First-principles data

According to r2SCAN+rVV10, Rb₃SbS₃ [P2₁3, #198] has an energy above hull of 0.0 meV/atom, a cohesive energy of 3.24 eV/atom, a density of 3.38 g/cm³ and a formation energy with spin-orbit coupling of -1.163 eV/atom.

According to r2SCAN+rVV10, C₁₉H₁₅N₃OS [P2₁, #4] has an energy above hull of 248 meV/atom, a cohesive energy of 5.17 eV/atom and a density of 1.40 g/cm³.

At the r²SCAN level, Np₂H₂SeS [P-3m1, #164] shows an energy above hull of 0.0 meV/atom, a cohesive energy of 4.67 eV/atom, a density of 9.38 g/cm³ and a formation energy with spin-orbit coupling of -1.466 eV/atom.

According to r2SCAN+U, the lead manganese tin oxide PbMn₂SnO₆ [R3, #146] has an energy above hull of 106 meV/atom, a density of 7.22 g/cm³ and a formation energy with spin-orbit coupling of -1.732 eV/atom.

According to r2SCAN+rVV10, the protactinium tantalum chloride PaTa₆Cl₁₈ [R-3, #148] has an energy above hull of 0.0 meV/atom, a cohesive energy of 4.94 eV/atom, a density of 5.11 g/cm³ and a formation energy with spin-orbit coupling of -1.716 eV/atom.

According to r²SCAN, Li3CmS3 [R-3] has an energy above hull of 12 meV/atom, a cohesive energy of 4.26 eV/atom, a density of 4.31 g/cm³, a net moment of 0.00 μB per formula unit and a formation energy with spin-orbit coupling of -1.766 eV/atom.

At the r2SCAN+rVV10 level, Rb₂PdI₂Cl₂ [Pmm2, #25] shows an energy above hull of 53 meV/atom, a cohesive energy of 3.03 eV/atom, a density of 3.84 g/cm³ and a formation energy with spin-orbit coupling of -1.360 eV/atom.

According to r2SCAN+rVV10, the niobium iodide NbI₅ [P-1, #2] has an energy above hull of 0.0 meV/atom, a cohesive energy of 2.87 eV/atom, a density of 5.23 g/cm³ and a formation energy with spin-orbit coupling of -0.518 eV/atom. Measurements on NbI5 (phase not stated) find a density of 5.11 g/cm³ and a formation enthalpy of -268.6 kJ/mol (298 K).

According to r²SCAN, the zinc manganese chromium sulfide ZnMn₃Cr₈S₁₆ [R3m, #160] has an energy above hull of 1 meV/atom, a cohesive energy of 4.18 eV/atom and a density of 3.77 g/cm³.

According to r2SCAN+U, CoSO₄ [Pmn2₁, #31] has an energy above hull of 38 meV/atom and a density of 3.96 g/cm³. As measured, CoSO4 (phase not stated) has a density of 3.71 g/cm³ (298 K).

At the r2SCAN+rVV10 level, the copper indium hafnium telluride CuInHfTe₃ [Pnma, #62] shows an energy above hull of 74 meV/atom, a cohesive energy of 4.06 eV/atom, a density of 7.35 g/cm³ and a formation energy with spin-orbit coupling of -0.553 eV/atom.

According to r²SCAN, K₂Mg₂PoO₆ [C2/m, #12] has an energy above hull of 0.0 meV/atom, a cohesive energy of 4.11 eV/atom, a density of 4.49 g/cm³ and a formation energy with spin-orbit coupling of -1.835 eV/atom.